Q: What does r2SCAN give for Ta6CN (space group P-31c, #163)?
A: The mean Bader basin volume (Ta) is 16.5 Å³, the mean Bader basin volume (C) is 10.8 Å³ and the mean Bader basin volume (N) is 9.6 Å³.

Q: What does r2SCAN give for CaAuCdIn (space group Cmc21)?
A: The mean Bader basin volume (Ca) is 14.8 Å³, the mean Bader basin volume (Au) is 28.2 Å³, the mean Bader basin volume (Cd) is 24.5 Å³ and the mean Bader basin volume (In) is 26.0 Å³.